Computed values

DD-RSH-CAM with spin-orbit coupling predicts that ordered In0.5Al0.5N [Pna2_1] has a calculated minimum direct energy gap less the fundamental gap with the dielectric-dependent range-separated hybrid DD-RSH-CAM of 0.00 eV. DD-RSH-CAM with spin-orbit coupling predicts that Cs2UO2(NO3)4 [P21/c] has a calculated minimum direct energy gap less the fundamental gap with the dielectric-dependent range-separated hybrid DD-RSH-CAM of 0.00 eV. DD-RSH-CAM with spin-orbit coupling predicts that In4P6S18 [P2_1/c] has a calculated minimum direct energy gap less the fundamental gap with the dielectric-dependent range-separated hybrid DD-RSH-CAM of 0.08 eV.